{"compound": "BaNiGa2", "space_group": "R-3m", "system": "on the lattice of BaIrGa2", "method": "DFT (r2SCAN)", "phonon-limited in-plane resistivity ρ_ab at 300 K [μΩ·cm]": 34.65, "ρ_c (phonon-limited, 300 K) [μΩ·cm]": 146.8, "λ": 0.915, "electronic MFP λ_e (T = 300 K) [nm]": 3.520}